{"compound": "CaBrCl", "space_group": "P21/m", "method": "r2SCAN+rVV10 shifted to the HSE06 gap", "direct absorption onset at α = 1 μm⁻¹ [eV]": 6.44, "calculated absorption onset energy minus bandgap [eV]": 0.47, "direct absorption onset at α = 10 μm⁻¹ [eV]": 6.78, "direct-transition absorption coefficient α(589 nm) [per μm]": 0.00, "ideal solar conversion efficiency of a 0.5 micron thick PV cell without phonon-assisted absorption [%]": 0.0}